| Formula | Space group | Theory | Result |
|---|---|---|---|
| Zr3SeTe5 | P3m1 | rVV10 | conventional cell volume (9 atoms) 274.2 Å³ |
| Pt2GaSi2 | P63/mmc | r2SCAN | volume of the unit cell 162.8 Å³; number of formula units Z 2 |
| Mg2NbAg3 | P4/mmm | AM05 | cell volume V (Z = 1) 103.6 Å³ |
| BaZn2Al | Cmcm | BEEF-vdW | volume of the conventional unit cell 405.2 Å³; number of atoms in the cell 16 |